Computed values

r2SCAN+U run on Ni3O4 (Cmmm) finished: unit cell volume (Z = 2) = 138.7 Å³
r²SCAN run on Ba4SrMgN2Bi2 (Cmmm) finished: unit cell volume (Z = 2) = 614.2 Å³
r²SCAN run on tetragonal Cr8Ir (I4/mmm) finished: unit cell volume = 237.2 Å³, number of formula units Z = 2
GGA-PBEsol run on tetragonal CN2TiV2 (I4/mmm) finished: unit cell volume = 106.5 Å³, number of atoms in the cell = 12, volume per atom = 8.875 Å³
GGA-PBEsol run on tetragonal LuO8ScV2 (I-4) finished: unit cell volume (Z = 2) = 257.6 Å³
r2SCAN+U run on monoclinic O6Pb2TcV (C2/m) finished: unit cell volume = 244.4 Å³, number of atoms in the cell = 20
HSE run on tetragonal BeP4Si2Zn (I-4) finished: unit cell volume (16 atoms) = 284.8 Å³
r2SCAN+U run on Sr2NiPtO6 (C2/m) finished: unit cell volume = 245.0 Å³, number of atoms in the cell = 20
rVV10 run on V2Sn3S7Se3 (P3m1) finished: unit cell volume = 337.7 Å³, number of atoms in the cell = 15
r2SCAN+rVV10 run on monoclinic Ag8Os13Te26 (C2/m) finished: unit cell volume (Z = 2) = 2089 Å³, volume per atom = 22.22 Å³
PBE+U+D3 run on CsAgO (Cmcm) finished: unit cell volume = 367.0 Å³, number of formula units Z = 4
r²SCAN run on tetragonal Ba2Ge2OS4Se2Zn (P-42_1m) finished: unit cell volume = 623.8 Å³, number of formula units Z = 2
GGA-PBE run on Sc2GaN3 (Cm) finished: unit cell volume = 313.0 Å³, number of atoms in the cell = 24
r2SCAN+rVV10 run on tetragonal Br7Cs3In2 (I4/mmm) finished: unit cell volume (Z = 2) = 917.0 Å³
r²SCAN run on hexagonal Sb3SiZr5 (P6_3/mcm) finished: unit cell volume = 378.0 Å³, number of atoms in the cell = 18, volume per atom = 21.00 Å³
GGA-PBE run on orthorhombic AlBaLiO4Sr (Cmc2_1) finished: unit cell volume (Z = 4) = 467.2 Å³
GGA-PBE run on Y3Ni13C2 (P6/mmm) finished: unit cell volume = 228.1 Å³, number of atoms in the cell = 18
r²SCAN run on triclinic ordered Zr3Ge0.0625Si0.9375 (P1) finished: unit cell volume (64 atoms) = 1325 Å³
r²SCAN run on rhombohedral Cs2F6KNp (R-3m) finished: unit cell volume (hexagonal axes) = 684.3 Å³, number of atoms in the cell = 30
rVV10 run on InZn3GaSe6 (R3m) finished: unit cell volume (hexagonal axes) = 828.7 Å³, number of formula units Z = 3
r²SCAN run on orthorhombic AsCd2CsRbSb (Amm2) finished: unit cell volume = 1611 Å³, number of formula units Z = 8
PET-OMat-S (machine-learned potential) run on trigonal Al2La2NiPd3 (P3m1) finished: unit cell volume (Z = 1) = 163.9 Å³
r2SCAN+D3(BJ) run on monoclinic NbS5Te3V2W (Pm) finished: unit cell volume = 257.8 Å³, number of atoms in the cell = 12, volume per atom = 21.48 Å³
PET-OMAD-S (machine-learned potential) run on tetragonal Al2Ga2In3Sb7 (I-4m2) finished: unit cell volume (28 atoms) = 873.8 Å³
r2SCAN+D3(BJ) run on SiH4 (I-43m) (remark: doubtful: two programs disagree under rVV10) finished: unit cell volume = 132.2 Å³, number of formula units Z = 2
PET-OMAD-S (machine-learned potential) run on orthorhombic AlCo2NiPtSi (I2_12_12_1) finished: unit cell volume (24 atoms) = 316.6 Å³
PET-OMat-S (machine-learned potential) run on CsSrH3 (Pm-3m) finished: unit cell volume = 116.7 Å³, number of formula units Z = 1
rev-vdW-DF2 run on tetragonal Ge2NbSb2Zr (P4mm) finished: unit cell volume (Z = 1) = 120.6 Å³
HSEsol run on triclinic CaGeO5Zr (P-1) finished: unit cell volume = 208.0 Å³, number of formula units Z = 2, volume per atom = 13.00 Å³
r²SCAN run on Zn2GeSiN4 (P21) finished: unit cell volume (16 atoms) = 173.3 Å³
optB86b-vdW run on Cs2PdH4 (P42/mnm) finished: unit cell volume (Z = 2) = 328.7 Å³
r2SCAN+U run on rhombohedral Cs2F12KMo3 (R-3m) finished: unit cell volume (hexagonal axes, Z = 3) = 1012 Å³, volume per atom = 18.75 Å³